| Compound | Symmetry | Theory | Remark | Result |
|---|---|---|---|---|
| NiCuAl2 | R3m | PBE | - | unit cell volume (hexagonal axes, 12 atoms) 162.5 Å³ |
| orthorhombic HfZr2MoN4 | Pmm2 | PBEsol | - | unit cell volume 89.65 Å³; number of formula units Z 1 |
| orthorhombic Tl2AlF5 | Cmcm | r²SCAN | - | unit cell volume (32 atoms) 581.4 Å³; volume per atom 18.17 Å³ |
| tetragonal LuYSn6 | P4/mmm | SevenNet-0 (machine-learned potential) | - | unit cell volume (Z = 1) 209.1 Å³ |
| orthorhombic TaAu5 | Cmmm | r²SCAN | - | unit cell volume (Z = 2) 210.7 Å³; volume per atom 17.56 Å³ |
| monoclinic LiRuBr6 | C2/m | r²SCAN+rVV10 | - | unit cell volume (16 atoms) 425.9 Å³; volume per atom 26.62 Å³ |
| tetragonal Fe2NiZnP | P4/mmm | PET-OMat-S (machine-learned potential) | not the ground state | unit cell volume (Z = 1) 71.62 Å³; volume per atom 14.32 Å³ |
| brookite titanium(IV) oxide | - | LDA | - | unit cell volume 248.8 Å³; number of formula units Z 8 |
| hexagonal YInF6 | P-6 | r²SCAN+rVV10 | - | unit cell volume 99.20 Å³; number of atoms in the cell 8 |
| tetragonal ScPdAuAg | I-4m2 | r²SCAN+D3(BJ) | - | unit cell volume 133.2 Å³; number of atoms in the cell 8 |
| monoclinic WMoGe4 | C2/m | r²SCAN | - | unit cell volume 180.6 Å³; number of formula units Z 2; volume per atom 15.05 Å³ |
| trigonal ordered Cd0.25Zn0.75S | P3m1 | SevenNet-0 (machine-learned potential) | - | unit cell volume (16 atoms) 346.0 Å³ |